Computed values

We ran DFT (LDA) on BaCuP (space group P-6m2) and found that its unit cell volume is 65.64 Å³ and its number of atoms in the cell is 3.

When Rh4Si3As (space group #6) is calculated with DFT-r2SCAN, the conventional cell volume is 114.1 Å³, the number of atoms in the cell is 8 and the volume per atom is 14.26 Å³.